First-principles data

AM05 gives Rh₂AgAu₃Zn₆ [I4mm, no. 107] (remark: doubtful: it includes the strain energy of another functional's geometry) a RhAu₂Zn₃–RhAg₂Zn₃ mixing energy (P4/mmm endmembers as reference) of -6.454 meV atom⁻¹.